Computed values

tetragonal Tl4UO5 (No. 87)
functional: r²SCAN
formation energy from the elements: -1.8 eV/atom

tetragonal La4CoSb2 (No. 139)
functional: r2SCAN+rVV10
electronic density of states at the Fermi level N(EF): 0.75 per eV per atom

rhombohedral In2Ga3N3Bi2 (No. 160)
functional: HSE06
calculated energy band gap: 0.0 eV

FeCo2Ir (Fm-3m)
functional: r²SCAN
Js: 1.89 T
spin polarization at EF: -67 %